SnSe2 (stannic selenide) (space group Fd-3m), level: amset, length: 16, thickness: 5, oxide: 1, gates: 2, supply: 0.7, off: -8 by DFT-r2SCAN => rate at which polar phonons scatter whichever carriers they scatter less 78.5 per ps